DFT results

* rhombohedral K<sub>4</sub>ScSe<sub>8</sub>Tm<sub>3</sub> (space group R-3m): r2SCAN+rVV10 in-plane (ab) electron effective mass 0.65 mₑ, electron effective mass along c 1.0 mₑ
* orthorhombic Ba<sub>2</sub>CdSe<sub>3</sub> (space group Pnma): r2SCAN+rVV10 conduction-band effective mass along b 0.20 mₑ, m<sub>e</sub>* along a 0.32 mₑ, electron effective mass along c 0.42 mₑ
* triclinic Cl<sub>6</sub>Cs<sub>2</sub>TiTl (space group P-1): r2SCAN+U+rVV10 effective mass of electrons at an angle of 3° to the crystallographic a axis 2.7 mₑ, effective mass of electrons in the [1−1−1] direction 7.2 mₑ, electron effective mass m<sub>e</sub>* at 2° to [01−1] 24 mₑ
* SrPt4As6 (space group C2/c): r²SCAN electron effective mass m<sub>e</sub>* at 15° to [101] 0.16 mₑ, conduction-band effective mass along b 0.37 mₑ, effective mass of electrons at an angle of 20° to the crystallographic a axis 0.68 mₑ
* triclinic CuMn<sub>2</sub>O<sub>12</sub>P<sub>3</sub> (space group P-1): r2SCAN+U effective mass of electrons in the [1−10] direction 1.9 mₑ, electron effective mass m<sub>e</sub>* at 14° to [101] 29 mₑ, electron effective mass m<sub>e</sub>* at 11° to [01−1] 50 mₑ
* K2Cu2TeO6 (space group C2/m): r²SCAN conduction-band effective mass along b 10 mₑ, m<sub>e</sub>* along a 23 mₑ
* trigonal Br<sub>6</sub>CaCsNd (space group P-31c): r2SCAN+rVV10 in-plane (ab) electron effective mass 8.3 mₑ, electron effective mass along c 10 mₑ
* orthorhombic In<sub>4</sub>SeTe<sub>3</sub> (space group Pmn2<sub>1</sub>): r2SCAN+rVV10 conduction-band effective mass along b 0.20 mₑ, m<sub>e</sub>* along a 0.23 mₑ, electron effective mass along c 1.0 mₑ
* rhombohedral AsNiO<sub>4</sub>Tl (space group R-3): r2SCAN+U in-plane (ab) electron effective mass 0.85 mₑ, electron effective mass along c 3.7 mₑ
* trigonal barium cadmium niobate (Ba<sub>3</sub>CdNb<sub>2</sub>O<sub>9</sub>) (space group P-3m1): r²SCAN in-plane (ab) electron effective mass 1.2 mₑ, electron effective mass along c 3.5 mₑ
* triclinic Cl<sub>10</sub>CoLa<sub>6</sub> (space group P-1): r2SCAN+rVV10 electron effective mass m<sub>e</sub>* at 16° to [1−10] 13 mₑ, m<sub>e</sub>* at 24° from the (010) plane normal 16 mₑ, electron effective mass at 8° from the c axis 19 mₑ
* rhombohedral MoO<sub>6</sub>Y<sub>3</sub> (space group R-3): r2SCAN+U in-plane (ab) electron effective mass 0.56 mₑ, electron effective mass along c 0.51 mₑ
* CaB3O4(OH)3·H2O (space group P21): r²SCAN conduction-band effective mass along b 0.54 mₑ, electron effective mass m<sub>e</sub>* at 14° to [10−1] 0.58 mₑ, electron effective mass m<sub>e</sub>* at 7° to [101] 0.63 mₑ
* trigonal Br<sub>6</sub>KMgU (space group P-31c): r2SCAN+U in-plane (ab) electron effective mass 3.8 mₑ
* rhombohedral C<sub>2</sub>EuMnO<sub>6</sub> (space group R-3): r2SCAN+U in-plane (ab) electron effective mass 1.4 mₑ, electron effective mass along c 2.5 mₑ
* monoclinic Cl<sub>3</sub>N<sub>2</sub>PSr<sub>6</sub> (space group C2/m): r2SCAN+rVV10 electron effective mass at 13° from the c axis 0.55 mₑ, electron effective mass at 13° from the normal to the bc plane 0.57 mₑ, conduction-band effective mass along b 0.62 mₑ
* CuAlGeSe4 (space group I-4): r²SCAN in-plane (ab) electron effective mass 0.41 mₑ, electron effective mass along c 0.38 mₑ
* BaLaCuTe3 (space group Pnma): r2SCAN+rVV10 conduction-band effective mass along b 0.33 mₑ, electron effective mass along c 0.81 mₑ, m<sub>e</sub>* along a 0.84 mₑ
* K2NaPu3O12 (space group R-3m): r²SCAN in-plane (ab) electron effective mass 1.6 mₑ
* monoclinic I<sub>3</sub>N<sub>2</sub>PSr<sub>6</sub> (space group C2/m): r2SCAN+rVV10 effective mass of electrons at an angle of 18° to the crystallographic a axis 0.51 mₑ, electron mass 18° off the ab-plane normal 0.57 mₑ, conduction-band effective mass along b 0.59 mₑ
* monoclinic Ho<sub>2</sub>K<sub>2</sub>S<sub>6</sub>U (space group C2/m): r2SCAN+rVV10 effective mass of electrons at an angle of 3° to the crystallographic a axis 14 mₑ, conduction-band effective mass along b 24 mₑ
* CsAgTcBr6 (space group P312): r2SCAN+rVV10 in-plane (ab) electron effective mass 4.5 mₑ
* rhombohedral Na<sub>3</sub>S<sub>8</sub>UY<sub>3</sub> (space group R-3m): r²SCAN in-plane (ab) electron effective mass 7.5 mₑ
* hexagonal CdCs<sub>5</sub>F<sub>15</sub>Ni<sub>4</sub> (space group P6<sub>3</sub>/mmc): r2SCAN+U in-plane (ab) electron effective mass 14 mₑ